Calculated properties

TaN(11-20) (P-62m) on a tetragonal MgF$_2$(100) substrate
functional: r2SCAN+rVV10
minimum interfacial distance: 2.05 angstrom

indium vanadium telluride (InV$_4$Te$_8$) (space group F-43m, cubic)
functional: r2SCAN+rVV10
average QTAIM atomic volume of In: 23.4 Å3
average QTAIM atomic volume of V: 12.1 Å3
average QTAIM atomic volume of Te: 35.5 Å3

lanthanum platinum aluminum germanide (LaPtAl$_4$Ge$_2$) (space group R-3m, rhombohedral)
functional: r2SCAN
cell volume per atom: 20.5 Å3/atom

NaThON (space group R-3m)
functional: r2SCAN
r2SCAN gap without SOC: 1.75 eV

AgAlP$_2$S$_6$ (space group Fdd2, orthorhombic)
functional: r2SCAN
remark: signs depend on the cell's orientation
piezoelectric constant e$_{15}$: -0.05 C/m²
piezoelectric constant e$_{24}$: 0.14 C/m²
piezoelectric constant e$_{31}$: 0.03 C/m²
piezoelectric constant e$_{32}$: 0.20 C/m²
piezoelectric constant e$_{33}$: 0.10 C/m²

MoTe$_2$O$_7$ (space group P2$_1$/c, monoclinic)
functional: r2SCAN with spin–orbit coupling
spin-splitting energy ΔE (VB): 0.00 meV
coefficient α of the SOC-induced valence-band spin splitting: 0.00 eV Å
spin-orbit-induced spin splitting in the conduction band: 0.00 meV
conduction-band spin-splitting coefficient α: 0.00 eV Å

intermetallic SrAg$_{11}$Zn (space group C2/m, monoclinic)
functional: r2SCAN
ratio of absorption cross-section to particle volume for a small sphere suspended in water at wavelengths of 400 to 700 nm: 32 μm²/μm³
ratio of absorption cross-section to particle volume for a small sphere suspended in water at wavelengths of 700 to 1350 nm: 1.9 μm²/μm³

Ga$_2$SbS$_4$ (space group I4/m, tetragonal), +1.6% (001) biaxial strain
functional: HSE06
remark: without LO-TO splitting
highest phonon wavenumber at q = 0 (without LO–TO splitting): 395 1/cm

Li5Cu3Ti3GeO12 (space group P-1)
functional: r2SCANh
computed energy band gap: 2.35 eV

CsHgCrBr6 (space group P312)
functional: r2SCAN+U+rVV10
average electron effective mass: 22.00 m₀

MgCdSnS3 (space group Cm)
functional: r2SCAN
cell volume per atom: 20.9 Å3/atom

lithium terbium oxide (LiTbO$_2$) (space group Pnma, orthorhombic)
functional: r2SCAN
root-mean-square displacement of lithium atoms along a at 298 K: 0.106 angstrom
Li rms displacement from equilibrium along b, ⟨u_b²⟩^(1/2), at 298 K: 0.144 angstrom
298 K rms displacement ⟨u_c²⟩^(1/2) of lithium atoms: 0.093 angstrom
root-mean-square displacement of terbium atoms along a at 298 K: 0.066 angstrom
Tb rms displacement from equilibrium along b, ⟨u_b²⟩^(1/2), at 298 K: 0.062 angstrom
298 K rms displacement ⟨u_c²⟩^(1/2) of terbium atoms: 0.073 angstrom

LiMnO(PO$_4$) (space group P-1, triclinic)
functional: r2SCAN+U
root-mean-square displacement of lithium atoms along a at 298 K: 0.109 angstrom
Li rms displacement from equilibrium along b, ⟨u_b²⟩^(1/2), at 298 K: 0.116 angstrom
298 K rms displacement ⟨u_c²⟩^(1/2) of lithium atoms: 0.248 angstrom
root-mean-square displacement of manganese atoms along a at 298 K: 0.060 angstrom
Mn rms displacement from equilibrium along b, ⟨u_b²⟩^(1/2), at 298 K: 0.060 angstrom
298 K rms displacement ⟨u_c²⟩^(1/2) of manganese atoms: 0.052 angstrom

MnCrTi3(PO4)6 (space group P1)
functional: r2SCAN+U
magnetisation μ$_{0M}$: 0.19 T

Fm-3m Au(110) on Fm-3m Rb2O(111)
functional: r2SCAN+rVV10 with HSE06 band edges
remark: this method failed a lab check: a barrier's change between two metals on one substrate
n-type barrier height: 2.03 eV
p-type barrier height: 0.719 eV

half-Heusler ZrNiSn (space group F-43m, cubic), Ge$_\text{Sn}$ defect, Δμ at the growth limit of lowest defect ΔH$_f$
functional: r2SCAN with HSE06 band edges
ΔE$_f$(q = 0) with the Fermi energy at the VBM: 0.20 eV